Simulation summary

With r2SCAN+rVV10+SOC, we obtain for GaAlSb<sub>2</sub> (space group #160) a unit cell volume (hexagonal axes) of 691.7 Å³, a number of formula units Z of 6 and a volume per atom of 28.82 Å³.

Calculations on YPaO<sub>4</sub> (space group #141) with PBEsol yield a cell volume V (24 atoms) of 302.7 Å³ and a volume per atom of 12.61 Å³.